Crystal, Symmetry, Method, Remark, Result
B2 CsCl, -, PET-OMAD-S (machine-learned potential), -, unit cell volume 67.08 Å³; number of formula units Z 1
GaAlS2, I4/mcm, LDA, -, unit-cell volume 305.3 Å³; number of formula units Z 4
Cd4HgSe5, I4/mmm, PET-OMat-S (machine-learned potential), -, volume of the unit cell (20 atoms) 478.4 Å³
Mg3ZnS4, R-3m, r2SCAN, -, cell volume V (hexagonal axes) 412.8 Å³; number of formula units Z 3
Ba2ZrTiO6, Amm2, SevenNet-0 (machine-learned potential), -, unit cell volume 292.9 Å³; number of atoms in the cell 20
Hf3TiRh2, P4/mmm, PET-MAD-S 1.6 (machine-learned potential), -, volume of the conventional unit cell 107.8 Å³; number of formula units Z 1
C7H7BrN2S, P-1, optPBE-vdW, -, unit-cell volume (36 atoms) 436.7 Å³
monoclinic Li2ZrO3, -, r2SCAN+rVV10, -, unit cell volume (24 atoms) 239.8 Å³; volume per atom 9.990 Å³
fluorite CdF2, Fm-3m, PBE, -, unit cell volume 165.6 Å³; number of formula units Z 4
NpNi2Ge2, I4/mmm, MACE-MPA-0 (machine-learned potential), not the ground state, cell volume V 162.5 Å³; number of formula units Z 2
Pt3Co4Ge4, P3m1, PET-OMat-S (machine-learned potential), -, unit cell volume 156.7 Å³; number of formula units Z 1
Rb16SrHg7F32, P4/mmm, r2SCAN, -, unit cell volume 1165 Å³; number of atoms in the cell 56; volume per atom 20.80 Å³
CaLaPt2Si4, Amm2, r2SCAN+rVV10, -, unit-cell volume (16 atoms) 304.6 Å³; volume per atom 19.04 Å³
LaFe2Si2, I4/mmm, r2SCAN, -, unit cell volume (Z = 2) 162.6 Å³
ZrTaRu2, P4/mmm, r2SCAN, -, cell volume (Z = 1) 66.12 Å³
InAl2AsPSb, C2, N12, -, unit-cell volume (Z = 4) 599.7 Å³
KCd2AlO4, I-42m, r2SCAN, -, volume of the unit cell 230.9 Å³; number of formula units Z 2
ZnNiF4, C2/c, r2SCAN+U, -, unit-cell volume 264.0 Å³; number of atoms in the cell 24
Hf4SiC2P, P-6m2, PET-OMAD-S (machine-learned potential), -, volume of the conventional unit cell (8 atoms) 120.2 Å³
Ge7C, P3m1, MACE-MPA-0 (machine-learned potential), -, volume of the unit cell (8 atoms) 165.4 Å³; volume per atom 20.67 Å³
AgCd3Pd(PO4)3, C2/c, r2SCAN+rVV10, -, unit cell volume (Z = 4) 1006 Å³
Li5Cu2Ni5O12, C2, PBE+U, -, unit cell volume (Z = 2) 433.4 Å³
TlBiCd2O6, R3, r2SCAN, -, unit cell volume (hexagonal axes) 418.5 Å³; number of atoms in the cell 30
NiSO4, Cmcm, r2SCAN, -, unit cell volume (Z = 4) 255.1 Å³; volume per atom 10.63 Å³